Computed values

crystal, space group, case, method, remark, result
tetragonal CsRbCa₂I₆, P4/mmm, -, GGA-PBEsol, doubtful, harmonic mean of the directional hole effective masses 1.019 m₀
antifluorite Li₂Te, Fm3̄m, -, LDA, -, harmonic mean of the directional hole effective masses 0.457 m₀
rhombohedral Li₈PbO₆, R3̄, -, GGA-PBE, doubtful, harmonic mean of the directional hole effective masses 1.542 m₀
B4Sb3P, P-43m, -, LDA, -, harmonic mean of the directional hole effective masses 0.332 m₀; ΔH_mix relative to BP (F4̄3m) and BSb (F4̄3m) 87.70 meV/atom
cubic HfPtSi, F4̄3m, +1.2% isotropic strain within the (001) plane, LDA, -, harmonic mean of the directional hole effective masses 0.417 m₀
trigonal MgZnO₂, P3m1, +3% uniaxial deformation along [0001], PBEsol+D3, doubtful, harmonic mean of the directional hole effective masses 0.758 m₀
perovskite KMgF₃, -, -, PW91, doubtful, harmonic mean of the directional hole effective masses 2.628 m₀
defect chalcopyrite CdGa₂Se₄, -, with the lattice vectors of CdAl₂Se₄, GGA-PBEsol, -, harmonic mean of the directional hole effective masses 0.274 m₀
trigonal Sc₂AlN₃, P3m1, -, rSCAN, doubtful, harmonic mean of the directional hole effective masses 2.708 m₀
tetragonal MgZn₂Se₃, I4̄m2, -, GGA-PBEsol, -, harmonic mean of the directional hole effective masses 0.301 m₀; Hill-averaged shear modulus GH 22.48 GPa; Young's modulus (Voigt–Reuss–Hill average) 59.81 GPa; elastic stiffness coefficient c11 97.14 GPa; elastic stiffness coefficient c12 29.35 GPa
rhombohedral MgGeN₂, R3̄m, -, PBE+D3(BJ), -, harmonic mean of the directional hole effective masses 0.697 m₀
hexagonal K₃Sb, -, -, BLYP+D3(BJ), doubtful, harmonic mean of the directional hole effective masses 1.343 m₀
W2MoS6, -, "sheet, +4.8% uniaxial strain along a shortest lattice vector", GGA-PBE, -, harmonic mean of the directional hole effective masses 2.034 m₀
antifluorite Na₂Te, -, -0.8% isotropic strain within the (001) plane, GGA-PBE, -, harmonic mean of the directional hole effective masses 0.646 m₀; energy difference ΔE with respect to the unstrained lattice 0.480 meV/atom; avg. in-plane stress (+ = tension) -0.291 GPa
orthorhombic MgZnSSe, Pmm2, "+2.4% (010) biaxial strain, out-of-plane dimension fixed", GGA-PBEsol, -, harmonic mean of the directional hole effective masses 0.400 m₀; energy difference ΔE with respect to the unstrained lattice 9.247 meV/atom; avg. in-plane stress (+ = tension) 3.026 GPa
theta-Al₂O₃, -, applied [010]–[100] shear of +4.5%, r²SCAN, -, harmonic mean of the directional hole effective masses 3.810 m₀
cubic BeHg₃S₄, P4̄3m, -, GGA-PBE, -, harmonic mean of the directional hole effective masses 0.888 m₀
zinc-blende AlP, F4̄3m, "uniaxial strain ∥ [001]: +2.4%, transverse dimensions constant", LDA, -, harmonic mean of the directional hole effective masses 0.340 m₀; energy difference ΔE with respect to the unstrained lattice 4.631 meV/atom; longitudinal stress in uniaxial tension (+) or compression (−) 3.138 GPa
hexagonal Na₃Sb, -, +2% isotropic strain within the (0001) plane, rSCAN, -, harmonic mean of the directional hole effective masses 0.294 m₀; energy difference ΔE with respect to the unstrained lattice 3.987 meV/atom; avg. in-plane stress (+ = tension) 1.047 GPa
vacancy-ordered double perovskite Rb₂ZrCl₆, Fm3̄m, -, WC, doubtful, harmonic mean of the directional hole effective masses 1.799 m₀
monoclinic InGaAl₂O₆, Cm, +1.5% isotropic strain within the (010) plane, GGA-PBEsol, -, harmonic mean of the directional hole effective masses 3.402 m₀; energy difference ΔE with respect to the unstrained lattice 4.521 meV/atom; avg. in-plane stress (+ = tension) 4.815 GPa
hexagonal InGaSe₂, P6₃mc, "2D form, 1L", PBE+D3(BJ), -, harmonic mean of the directional hole effective masses 3.410 m₀
hexagonal NaNbS₂, P6₃/mmc, -1.5% uniaxial deformation along [0001], GGA-PBEsol, -, harmonic mean of the directional hole effective masses 0.613 m₀
tetragonal TiSiC₂, P4̄m2, +2% isotropic strain within the (110) plane, rSCAN, doubtful, harmonic mean of the directional hole effective masses 0.779 m₀